Calculations on Ti4CuGaC2 (P-6m2) with SevenNet-0 (machine-learned potential) yield a unit cell volume (Z = 1) of 107.2 Å³.
Calculations on SrCaIr4 (P-3m1) with DFT-r2SCAN yield a unit cell volume of 219.8 Å³ and a number of formula units Z of 2.
With MACE-MPA-0 (machine-learned potential), we obtain for La2PtSi3 (C2) a unit cell volume (Z = 2) of 262.2 Å³.
Calculations on Cd3HgSeTe3 (R3m) with DFT-r2SCAN yield a unit cell volume (hexagonal axes) of 808.6 Å³ and a number of atoms in the cell of 24.